At the r2SCAN level, Rb5RuO4F2 in Amm2 shows a ΔE_f of -1.9 eV per atom.

At the BEEF-vdW level, Cd2SiO4 in Fddd shows an atomic volume of 13 Å³/atom.

At the r2SCAN level, KMg12O10F5 in #123 shows an atomic volume of 10 Å³/atom.

At the r2SCAN+rVV10 level, Tl3Pu2ZrS6 in C2/m shows an occupation n_4d per Zr atom of 2.6, an occupation n_3p per S atom of 4.5 and an occupied S 3p band center relative to the Fermi level of -4.01 eV.

According to HSE06, P substituting for O (4-fold site) in Ca2ZnO3 in Cmc21 (1 in 24) has a computed energy gap between occupied and unoccupied states of 1.332 eV, a M_tot per cell of 1 μ_B and a maximum local spin moment of 0.316 μ_B.

At the r2SCAN+rVV10 level, K6InTe4Cl in #186 (temperature: 300 K) shows a phonon frequency below which 50% of the heat is carried for a grain size of 100 nm of 22 cm^-1 and a phonon frequency below which 90% of the heat is carried for a grain size of 100 nm of 103 cm^-1.

According to BLYP, Zr4B3C in #221 has a computed bandgap of 0.0 eV.

According to PET-OMat-S (machine-learned potential), ordered Mg0.25Hg0.25Zn0.5Te in #156 has a ΔE_f of -0.5 eV per atom.

At the HSE06 level, intermetallic BaZnCd6 in #123 ((110) in-plane biaxial strain of +1%) shows an atomic volume of 27 Å³/atom.

At the r2SCAN level, SrVHO2 in P4/mmm shows a V_zz(Sr) of -3.29 ×10²¹ V/m², a quadrupole asymmetry parameter for strontium of 0.00, a Sr quadrupolar coupling magnitude of 24.2 MHz, a highest ν_NQR(Sr) of 4.04 MHz, a V_zz(V) of -3.45 ×10²¹ V/m² and a quadrupole asymmetry parameter for vanadium of 0.00.

According to PBEsol, the (10-10) surface plane of K2UF6 (potassium hexafluorouranate(IV)) in #189 (11.3 Å thick film) has a ⟨d_NN⟩ of 2.354 Å, a vertical distance between the film's topmost and bottommost nuclei of 9.242 Å and a shortest interatomic contact of 2.218 Å.

According to r2SCAN+rVV10, HfTa2Ge (hafnium tantalum germanide) in #86 (face: (0 0 1)) has a Wulff-averaged surface energy of 2.49 J m-2, a percentage of total facet area from the dominant form in the equilibrium morphology of 30 %, a degree of flatness of the equilibrium particle shape of 1, an elongation of the crystal's equilibrium form of 1.08, a particle sphericity from the Wulff construction of 0.96 and a formation energy of a 5 nm nanoparticle of -0.067 eV per atom.

At the r2SCAN level, intermetallic TiPd2Pt3 in #65 shows a Pd quadrupolar coupling magnitude of 72.6 MHz and a highest ν_NQR(Pd) of 21.8 MHz.

According to HSE06+D3(BJ), AlPSe3 in #12 has a computed bandgap of 1.5 eV.

According to revTPSS, intermetallic AuCu3 in #25 has a DOS near E_F (about ±0.2 eV) of 0.300 states/eV per atom and a mean Fermi velocity ⟨v_F⟩ of 9.268 10⁵ m/s.

According to HSE06 + spin-orbit coupling, n-type carriers in Cs3GeF7 in #127 has a Seebeck coefficient (1e+18 cm⁻³ doping, 300 K) of -408 μV/K, a Seebeck coefficient (1e+19 cm⁻³ doping, 300 K) of -217 μV/K and a Seebeck coefficient (1e+20 cm⁻³ doping, 300 K) of -71 μV/K.